Computed values

crystal; space group; theory; result
Mo2PtS8W; P-6m2, no. 187; rVV10; "conventional cell volume 227.1 Å³; number of formula units Z 1"
NiSTe; P3m1, no. 156; LDA; "conventional cell volume 52.80 Å³; number of atoms in the cell 3; volume per atom 17.60 Å³"
IrRhTe4; P-3m1, no. 164; r2SCAN; conventional cell volume (Z = 1) 148.6 Å³
NiCuSb2; Pmma; r2SCAN; "conventional cell volume 146.0 Å³; number of atoms in the cell 8; volume per atom 18.25 Å³"
V6SnSi; Pm-3; r2SCAN; conventional cell volume (8 atoms) 111.3 Å³
AgBaMg2Zn; I4mm, no. 107; HSE06; "conventional cell volume 270.3 Å³; number of formula units Z 2; volume per atom 27.03 Å³"
pyrite-type As2Si; -; r2SCANh; "conventional cell volume 219.4 Å³; number of formula units Z 4"
AgCu5Ni2; C2/m, no. 12; PET-OMat-S (machine-learned potential); "conventional cell volume (16 atoms) 196.2 Å³; volume per atom 12.26 Å³"
Mg2Hg6SeSTe6; Pm; r2SCAN; conventional cell volume (16 atoms) 523.8 Å³
PbTe2Zn; P4/mmm, no. 123; BEEF-vdW; "conventional cell volume 235.2 Å³; number of formula units Z 2"
CNb; Pm-3m, no. 221; PET-OMat-S (machine-learned potential); "conventional cell volume 83.52 Å³; number of atoms in the cell 6; volume per atom 13.92 Å³"
MnNi15Sb4; P4/mmm; r2SCAN; "conventional cell volume 246.2 Å³; number of atoms in the cell 20; volume per atom 12.31 Å³"
Na13Zn4As3; P-6m2; PBE; "conventional cell volume 564.4 Å³; number of formula units Z 1"
CTi2; P-3m1, no. 164; GAM; "conventional cell volume 39.27 Å³; number of formula units Z 1"
Cd8Te7Se; F-43m; r2SCAN+rVV10; conventional cell volume (64 atoms) 2163 Å³
Pb4HgS5; R-3m; PBEsol; "conventional cell volume (hexagonal axes) 736.1 Å³; number of atoms in the cell 30; volume per atom 24.54 Å³"
L12-ordered Fe3Pt; -; r2SCAN+rVV10; conventional cell volume (Z = 1) 51.96 Å³
Hf2NbO8Y; I-4, no. 82; r2SCAN+rVV10; "conventional cell volume 275.9 Å³; number of atoms in the cell 24"
FeGaTa4; P4/mcc, no. 124; r2SCAN; "conventional cell volume 196.6 Å³; number of formula units Z 2; volume per atom 16.38 Å³"
C7H4Br2O; P2_1, no. 4; vdW-DF3-opt1; conventional cell volume (28 atoms) 353.3 Å³
NdTi2Co10; Immm; PBE; conventional cell volume (26 atoms) 336.7 Å³
Na2TaVS4; P-6m2; MACE-MPA-0 (machine-learned potential); "conventional cell volume 141.6 Å³; number of atoms in the cell 8"
PdPt5; P4/mmm, no. 123; EAM (force field); "conventional cell volume 89.78 Å³; number of formula units Z 1"
Al3GaP3Sb; R3m, no. 160; HSE06; conventional cell volume (hexagonal axes, 24 atoms) 539.2 Å³